Simulation summary

We ran DFT (r2SCAN) on Zr5TaRh6 (space group C2/m, No. 12) and found that its mean imaginary dielectric constant ε₂ due to interband transitions at wavelengths of 800 to 2500 nm is 32.

We ran DFT (r2SCAN) on a B atom occupying a Si lattice site in alpha-quartz SiO2 (space group P3221, No. 154) and found that its (1+/0) donor level above the valence band is -0.12 eV and its (0/1-) acceptor level above the valence band is 1.17 eV.

When interstitial S in AgCuS (space group Cmcm, No. 63) (in the growth limit that most favours this defect) is calculated with r2SCAN with HSE06 band edges (remark: further charges may be stable), the formation energy (E_F = E_g/2) is 1.26 eV.

We ran r2SCAN+rVV10 on As2S5 (space group C2/c, No. 15) and found that its per-axis rms displacement of As atoms from equilibrium at 0 K is 0.050 angstrom and its per-axis rms displacement of S atoms from equilibrium at 0 K is 0.065 angstrom.

We ran r2SCAN+U on Sr2W3O10 (space group C2/m) and found that its electron band mass is 1.60 m0.

When MgNi (space group Pm-3m, No. 221) is calculated with DFT (r2SCAN), the avg. Bader charge (Mg) is 1.56 e and the avg. Bader charge (Ni) is -1.56 e.

We ran MACE-MPA-0 (machine-learned potential) on FeCoRu2Ga4 (space group I4mm) and found that its heat of formation is -0.2 eV atom⁻¹.

We ran DFT (r2SCAN) on ZnTiAs2O6 (space group Cm, No. 8) and found that its avg. Bader charge (Zn) is 1.39 e, its avg. Bader charge (Ti) is 2.33 e, its avg. Bader charge (As) is 1.81 e and its avg. Bader charge (O) is -1.22 e.

We ran r2SCAN + SOC on Fe4Pd15Te (space group P4/mmm) and found that its magnetocrystalline anisotropy constant is -0.38 MJ/m³, its MAE is -0.18 meV per magnetic atom and its magnetization due to electron spin is 0.69 T.

We ran PET-OMat-S (machine-learned potential) on cubic perovskite SrFeO3 (space group Pm-3m) and found that its V/N is 12 Å3/atom.

When Mo2GaC (space group P-6m2) is calculated with PET-OMAD-S (machine-learned potential), the lowest Γ-point phonon frequency excluding acoustic modes (imaginary reported as negative) is 107.8 cm^-1.

We ran hybrid DFT (HSE06) on a random alloy of Ba0.5Sr1.5SiO4 (space group Pnma) (remark: The cell didn't keep the structure that is given, since the atoms of one kind of site moved 0.33 Å together, so its values are those of a distorted form) and found that its theoretical E_g^SOC is 6.30 eV.

When a random alloy of LaSc0.5Rh0.5O3 (space group Pnma) is calculated with DFT (r2SCAN), the ΔE_mix is -3.9 meV atom⁻¹, the Ω (regular solution model) is -0.077 eV per shared site, the crystal density is 6.73 g/cm^3 and the excess volume over the linear Vegard interpolation between end members is -0.4 %.

We ran GW (G0W0@PBEsol) on Ba2La2O5 (space group P21/c, No. 14) (remark: doubtful: the step to a band edge, which was taken from another method's bands, may not hold here) and found that its theoretical lowest direct bandgap is 5.512 eV.

We ran r2SCAN+rVV10 on Pnma Nb2C(201) on P-3m1 HfS2(0001) (remark: this method failed a lab check: work of separation) and found that its work of separation is 1.40 J m-2.

When BaLu2O4 (space group Fd-3m) is calculated with DFT (r2SCAN), the largest ω_LO among the polar modes is 541 cm^-1.

We ran r2SCAN+rVV10 on AgC5O3NH4S (space group C2) and found that its exfoliation energy (E_exf) is 28.8 meV Å⁻², its exfoliation energy E_exf is 89 meV atom⁻¹, its ionization potential of the 2D sheet is 4.87 eV, its monolayer electron affinity is 3.35 eV and its vertical distance between the top and bottom atoms of a layer is 3.84 angstrom.

We ran DFT (r2SCAN) on RhPtNiGa (space group F-43m, No. 216) ((110) in-plane biaxial strain of +1.5%) and found that its average in-plane stress (σ_xx + σ_yy)/2 (tensile > 0) is 3.857 GPa.

We ran DFT (r2SCAN) on LuPd5As (space group P4/mmm, No. 123) and found that its lutetium electric field gradient (V_zz) is -0.54 ×10²¹ V/m², its η_Q(Lu) is 0.00, its Lu NQCC (absolute value) is 45.9 MHz, its highest NQR transition frequency for Lu is 9.84 MHz, its arsenic electric field gradient (V_zz) is 3.07 ×10²¹ V/m² and its η_Q(As) is 0.00.

When SrZn2As2 (space group P-3m1, No. 164) is calculated with DFT (r2SCAN), the Sr phonon band center is 116 cm^-1, the Zn phonon band center is 127 cm^-1 and the As phonon band center is 159 cm^-1.

When Ag7Zn2Ga3 (space group P2/m, No. 10) is calculated with DFT (r2SCAN), the absorption cross section per unit volume of a small sphere in water from 400 to 700 nm is 12 μm²/μm³ and the absorption cross section per unit volume of a small sphere in water from 700 to 1350 nm is 2.0 μm²/μm³.

We ran hybrid DFT (HSE06) on InGaAl4Sb2As4 (space group Cm, No. 8) and found that its V/N is 26 Å3/atom.

When K2S3 (space group Cmc21, No. 36) is calculated with r2SCAN + SOC, the intrinsic electrical conductivity divided by the relaxation time at 900 K is 0.00083 ×10¹⁸ per Ω m s.

When SrAl2Te4 (space group P4/nbm, No. 125) (absolute temperature 600 K) is calculated with r2SCAN+rVV10, the κ_L is 1.0 W m-1 K-1, the lattice thermal conductivity without isotope scattering is 1.0 W m-1 K-1, the lattice thermal conductivity κ_L for 100 nm grains is 0.83 W m-1 K-1, the phonon thermal diffusivity is 0.82 mm²/s, the volumetric specific heat at constant volume is 1.24 MJ/(m³ K) and the heat-capacity-weighted anharmonic phonon linewidth as a percentage of frequency is 2.9.